{"compound": "Cu3GeS4", "space_group": "Pmn21", "method": "r2SCAN", "energy above the convex hull [meV per atom]": 8, "cohesion energy [eV atom⁻¹]": 3.84, "DOS at EF [per eV per atom]": 0.51, "Sommerfeld parameter γ from the bare DOS at EF [mJ/(mol K²)]": 9.68, "ρ [g/cm^3]": 4.52}
{"compound": "Nb2GaS4", "space_group": "Imm2", "method": "r2SCAN", "energy above the convex hull [meV per atom]": 98, "cohesion energy [eV atom⁻¹]": 5.01, "DOS at EF [per eV per atom]": 0.38, "Sommerfeld parameter γ from the bare DOS at EF [mJ/(mol K²)]": 6.30, "ρ [g/cm^3]": 4.39}
{"compound": "Ag8InAl2", "space_group": "P-1", "method": "r2SCAN", "energy above the convex hull [meV per atom]": 56, "cohesion energy [eV atom⁻¹]": 2.97, "DOS at EF [per eV per atom]": 0.25, "Sommerfeld parameter γ from the bare DOS at EF [mJ/(mol K²)]": 6.4, "ρ [g/cm^3]": 8.75}
{"compound": "InZr5", "space_group": "P-62m", "method": "r2SCAN", "energy above the convex hull [meV per atom]": 64, "cohesion energy [eV atom⁻¹]": 5.28, "DOS at EF [per eV per atom]": 0.72, "Sommerfeld parameter γ from the bare DOS at EF [mJ/(mol K²)]": 10.14, "ρ [g/cm^3]": 6.86}